Simulation summary

HSE06 gives BiLi<sub>2</sub>SbSe<sub>4</sub> in P2<sub>1</sub>/m, monoclinic a theoretical smallest valence-to-conduction band separation at the same k-point of 1.71 eV.

r²SCAN+U gives CrPO<sub>4</sub> in Pnma, orthorhombic a Cr local moment of 2.41 Bohr magnetons. Experimentally, CrPO4 (β, CrVO4 type, Cmcm) has an ordered moment of 2.5 μB (for Cr, neutron diffraction).

r2SCAN predicts that the (110) surface plane of antiperovskite PdMn<sub>3</sub>N (half a layer of Mn termination above MnPdN) has a site-projected magnetic moment of the outermost Mn atoms of 3.68 Bohr magnetons.

r²SCAN+rVV10 with HSE06 band edges predicts that the Cd<sub>Te</sub> defect in Cd<sub>3</sub>MgTe<sub>4</sub> in P-43m, cubic (growth conditions giving the lowest defect formation energy) (remark: further charges may be stable) has a charge-state +2 formation energy (E<sub>F</sub> at the VB maximum) of 0.39 eV, a charge-state +1 formation energy (E<sub>F</sub> at the VB maximum) of 1.40 eV, a charge-state 0 formation energy (E<sub>F</sub> at the VB maximum) of 2.33 eV, a charge-state -1 formation energy (E<sub>F</sub> at the VB maximum) of 4.26 eV and a charge-state -2 formation energy (E<sub>F</sub> at the VB maximum) of 6.42 eV.